Simulation summary

C6H10Cl2Cu2N2O2 (C2/c); r2SCAN+rVV10; unit-cell volume (96 atoms) 1081 Å³; volume per atom 11.26 Å³
In$_2$Al$_5$As$_7$ (R3m); DFT-PBEsol; conventional cell volume (hexagonal axes) 1020 Å³; number of atoms in the cell 42; volume per atom 24.28 Å³